Simulation summary

Task: estimate the r2SCAN result for orthorhombic KGdF4.
Answer: principal EFG component V_zz at the K site 1.63 ×10²¹ V/m², η_Q(K) 0.95, absolute value of the nuclear quadrupole coupling constant of potassium 2.38 MHz, K NQR frequency ν_NQR (highest line) 1.36 MHz, principal EFG component V_zz at the Gd site -4.26 ×10²¹ V/m² and η_Q(Gd) 0.79